Computed values

RuIrZnGa in F-43m by r²SCAN -> magnetisation 0.040 T, spin polarisation at Fermi level -14 %
Br7NpTl3 in Cm by r2SCAN+rVV10 -> magnetisation 0.094 T